Calculated properties

Within r2SCAN, La4MgGa (Pm) is found to have a K_0 of 35 GPa.
Within r2SCAN, orthorhombic NaSr5Mn6O18 (Cmc21) (remark: the magnetic order is undecided) is found to have a highest magnetic moment on any atom of 2.37 μ_B, a saturation magnetization of 0.03 T, an absolute spin polarisation at the Fermi level of 55 % and an energy by which FM order is favored over the best competing order of -65 meV per magnetic atom.